Calculated properties

Ga2Te2S (Cc), at 300 K; r²SCAN+rVV10; phononic part of the thermal conductivity for heat flow along the crystallographic a axis 1.9 W/(m·K); lattice thermal conductivity along the b axis 1.7 W/(m·K); lattice thermal conductivity along [001] 2.6 W/(m·K)
GaO4Ru (P2_1/c, No. 14), temperature: 300 K; DFT-r2SCAN; κph 17 W/(m·K); κL (isotopically pure) 17 W/(m·K); phonon thermal conductivity κph in grains of size 100 nm 10 W/(m·K); phonon thermal diffusivity Dph 5.8 mm²/s; isochoric heat capacity Cv 2.95 MJ/(m³ K); anharmonic phonon line width in % of frequency (heat-capacity-weighted average) 1.6
AlO6Y3 (R-3, No. 148), temperature: 600 K; DFT-r2SCAN; phononic part of the thermal conductivity for heat flow along the crystallographic a axis 4.8 W/(m·K); lattice thermal conductivity along the b axis 4.8 W/(m·K); lattice thermal conductivity along [001] 4.2 W/(m·K)
CaNbO3 (Pnma, No. 62), temperature: 300 K; DFT-r2SCAN; κph 5.8 W/(m·K); κL (isotopically pure) 5.8 W/(m·K); phonon thermal conductivity κph in grains of size 100 nm 4.5 W/(m·K); phonon thermal diffusivity Dph 2.1 mm²/s; isochoric heat capacity Cv 2.73 MJ/(m³ K); anharmonic phonon line width in % of frequency (heat-capacity-weighted average) 2.1
CaO5Te2 (P2_1/c, No. 14), temperature: 300 K; DFT-r2SCAN; κph 1.3 W/(m·K); κL (isotopically pure) 1.3 W/(m·K); phonon thermal conductivity κph in grains of size 100 nm 1.1 W/(m·K); phonon thermal diffusivity Dph 0.70 mm²/s; isochoric heat capacity Cv 1.91 MJ/(m³ K); anharmonic phonon line width in % of frequency (heat-capacity-weighted average) 4.5
BaFe2Se3 (Pm, No. 6), temperature: 300 K; r²SCAN+rVV10; κph 0.50 W/(m·K); κL (isotopically pure) 0.50 W/(m·K); phonon thermal conductivity κph in grains of size 100 nm 0.47 W/(m·K); phonon thermal diffusivity Dph 0.31 mm²/s; isochoric heat capacity Cv 1.60 MJ/(m³ K); anharmonic phonon line width in % of frequency (heat-capacity-weighted average) 6.3
AlSbSr2Te5 (Cmc2_1, No. 36), temperature: 300 K; r²SCAN+rVV10; κph 0.94 W/(m·K); κL (isotopically pure) 0.94 W/(m·K); phonon thermal conductivity κph in grains of size 100 nm 0.80 W/(m·K); phonon thermal diffusivity Dph 0.77 mm²/s; isochoric heat capacity Cv 1.21 MJ/(m³ K); anharmonic phonon line width in % of frequency (heat-capacity-weighted average) 2.3
BCa2FN2 (Pnma, No. 62), temperature: 300 K; DFT-r2SCAN; κph 4.5 W/(m·K); κL (isotopically pure) 4.5 W/(m·K); phonon thermal conductivity κph in grains of size 100 nm 3.7 W/(m·K); phonon thermal diffusivity Dph 2.0 mm²/s; isochoric heat capacity Cv 2.25 MJ/(m³ K); anharmonic phonon line width in % of frequency (heat-capacity-weighted average) 1.7
O6Pt2Sr3 (C2/c, No. 15), temperature: 600 K; DFT-r2SCAN; phononic part of the thermal conductivity for heat flow along the crystallographic a axis 2.9 W/(m·K); lattice thermal conductivity along the b axis 1.7 W/(m·K); lattice thermal conductivity along [001] 2.8 W/(m·K)
Co2O3Te (C2/c, No. 15), temperature: 300 K; r²SCAN+U; phononic part of the thermal conductivity for heat flow along the crystallographic a axis 8.3 W/(m·K); lattice thermal conductivity along the b axis 2.9 W/(m·K); lattice thermal conductivity along [001] 5.2 W/(m·K)
MnO6Sn2Zn (R3, No. 146), temperature: 600 K; r²SCAN+U; κph 3.1 W/(m·K); κL (isotopically pure) 3.1 W/(m·K); phonon thermal conductivity κph in grains of size 100 nm 2.4 W/(m·K); phonon thermal diffusivity Dph 0.93 mm²/s; isochoric heat capacity Cv 3.29 MJ/(m³ K); anharmonic phonon line width in % of frequency (heat-capacity-weighted average) 5.0
α-LiNOSi, temperature: 300 K; DFT-r2SCAN; κph 22 W/(m·K); κL (isotopically pure) 22 W/(m·K); phonon thermal conductivity κph in grains of size 100 nm 12 W/(m·K); phonon thermal diffusivity Dph 8.3 mm²/s; isochoric heat capacity Cv 2.59 MJ/(m³ K); anharmonic phonon line width in % of frequency (heat-capacity-weighted average) 0.80
tetragonal O3PbTe, temperature: 300 K; DFT-r2SCAN; κph 0.72 W/(m·K); κL (isotopically pure) 0.72 W/(m·K); phonon thermal conductivity κph in grains of size 100 nm 0.66 W/(m·K); phonon thermal diffusivity Dph 0.36 mm²/s; isochoric heat capacity Cv 1.99 MJ/(m³ K); anharmonic phonon line width in % of frequency (heat-capacity-weighted average) 6.8
alpha-Na2S2 (P-62m), at 300 K; DFT-r2SCAN; phononic part of the thermal conductivity for heat flow along the crystallographic a axis 1.9 W/(m·K); lattice thermal conductivity along the b axis 1.9 W/(m·K); lattice thermal conductivity along [001] 1.9 W/(m·K)
LaYO3 (P21/m), at 600 K; DFT-r2SCAN; κph 3.0 W/(m·K); κL (isotopically pure) 3.0 W/(m·K); phonon thermal conductivity κph in grains of size 100 nm 2.2 W/(m·K); phonon thermal diffusivity Dph 1.4 mm²/s; isochoric heat capacity Cv 2.10 MJ/(m³ K); anharmonic phonon line width in % of frequency (heat-capacity-weighted average) 4.8
barylite-1O (BaBe2O7Si2), temperature: 600 K; DFT-r2SCAN; phononic part of the thermal conductivity for heat flow along the crystallographic a axis 3.0 W/(m·K); lattice thermal conductivity along the b axis 3.3 W/(m·K); lattice thermal conductivity along [001] 3.5 W/(m·K)